Simulation summary

Bi5SeS4 (space group Immm)
functional: PET-OMAD-S (machine-learned potential)
remark: without LO-TO splitting
highest optical phonon frequency at Γ: 214 cm^-1

Li2TeIBr5 (space group Cm)
functional: PET-OMat-S+D3(BJ) (machine-learned potential)
remark: without LO-TO splitting
highest optical phonon frequency at Γ: 276 cm^-1